BiMg2AlO6 (space group #12) by r²SCAN => E_f -2.13 eV atom⁻¹
Ti5C2N3 (space group Immm) by MACE-MPA-0 (machine-learned potential) => compression modulus 280 GPa
Tl2NiCl5 (space group P4/mmm) by r2SCAN+U => largest atomic magnetic moment 1.10 μB, volume magnetization μ0M 0.00 T, E(lowest non-FM order) − E(FM) -82 meV per magnetic atom
Pa2MoOs3Al8 (space group #63) by r2SCAN, quasi-harmonic to first order => mean linear thermal expansion coefficient at 300 K from r2SCAN 7.2 ppm/°C, average linear thermal expansion coefficient from 300 to 1000 K calculated with r2SCAN 7.9 ppm/°C, thermodynamic Gruneisen parameter γth at T = 300 K from the r2SCAN meta-GGA 1.53, r2SCAN thermal pressure coefficient at 300 K 3.42 MPa/K
MgRh2Tl (space group #139) by r²SCAN => density ρ 11.17 g/cm^3, cohesive energy (E_coh) 3.96 eV atom⁻¹, DOS at the Fermi level 0.37 per eV per atom
BiCr3Se6 (space group #12) by r2SCAN+rVV10 => largest atomic magnetic moment 2.95 μB, volume magnetization μ0M 0.44 T, E(lowest non-FM order) − E(FM) 10.3 meV per magnetic atom
Hf5TaOs3Cu (space group #129) by r²SCAN => density ρ 16.22 g/cm^3, decomposition energy (negative if stable) 108 meV atom⁻¹, cohesive energy (E_coh) 7.20 eV atom⁻¹, DOS at the Fermi level 0.87 per eV per atom
K4BeP2 (space group R-3m) by PET-OMAD-S (machine-learned potential) => compression modulus 18 GPa
CdHgSe2 (space group P-4m2) by WC => calculated band gap Eg 0.00 eV
NbFeGe (space group #189), double counting: fixed, kelvin: 600 by PBEsol+DMFT at 600 K with a fixed double counting, paramagnetic => calculated paramagnetic-phase band gap from dynamical mean-field theory 0.0 eV, DMFT mass enhancement 3.5, Sommerfeld coefficient γ per formula unit from DMFT 50.5 mJ/(mol K²), largest long-lived local moment along one axis in paramagnetic DMFT 1.4 μB, largest DMFT instantaneous local moment m_inst along the spin quantisation axis 2.11 μB
ZrGeO4 (space group I41/a) by GGA-PBEsol => unit cell dimension a 4.869 Å, lattice parameter c 10.54 Å, density ρ 6.061 g/cm^3, mean distance to the closest neighbouring atom 1.840 Å [expt.: a = 4.87, c = 10.57 Å (scheelite type)]
AgBiSe2 (space group #141) by r2SCAN+rVV10 => density ρ 8.03 g/cm^3, decomposition energy (negative if stable) 46 meV atom⁻¹, cohesive energy (E_coh) 3.06 eV atom⁻¹ [expt.: AgBiSe2 (room-temperature phase, hexagonal, P-3m1): density = 7.94 g/cm³ (298 K, X-ray)]